Task: estimate the DFT-LDA result for A15 Mo₃Ga (space group Pm-3n).
Answer: unit cell volume 117.3 Å³ and number of formula units Z 2

Task: estimate the hybrid DFT (HSE06) result for HgBeZn₂S₂Se₂ (space group P2).
Answer: volume of the unit cell 170.0 Å³ and number of atoms in the cell 8

Task: estimate the DFT-LDA result for In5Sn (space group R32).
Answer: volume of the unit cell (hexagonal axes) 454.1 Å³ and number of formula units Z 3

Task: estimate the DFT (r2SCAN) result for Zn₇Al (space group Fm-3m).
Answer: volume of the conventional unit cell 467.0 Å³ and number of formula units Z 4